Simulation summary

Q: What does r2SCAN give for In2Ga3AlP6 in P-4m2?
A: The unit-cell volume is 264.6 Å³, the number of formula units Z is 1 and the volume per atom is 22.05 Å³.

Task: estimate the SevenNet-l3i5 (machine-learned potential) result for Al7P2As3N2 in R3m.
Answer: unit-cell volume (hexagonal axes) 782.3 Å³ and number of formula units Z 3

Task: estimate the r2SCAN result for KLa2NbO6 in C2/m.
Answer: unit-cell volume 631.6 Å³, number of formula units Z 4 and volume per atom 15.79 Å³

Task: estimate the r2SCAN result for HoTiGe in P4/nmm.
Answer: unit-cell volume (6 atoms) 124.2 Å³

Q: What does PET-OMat (a learned potential that was trained on PBE), at its own relaxed structure and not DFT's give for 1T-ZrS2?
A: The unit-cell volume (Z = 1) is 76.05 Å³.

Q: What does r²SCAN+D3(BJ) give for Ba3Ca3Sr2Ta4O18 in P-6?
A: The unit-cell volume (30 atoms) is 465.1 Å³ and the volume per atom is 15.50 Å³.

Task: estimate the PBEsol result for Ti3MoNi4 in R-3m.
Answer: unit-cell volume (hexagonal axes, 24 atoms) 313.0 Å³

Task: estimate the MACE-MPA-0 (machine-learned potential) result for Zr2Mo2SiGe in P2_1/m.
Answer: unit-cell volume (12 atoms) 207.5 Å³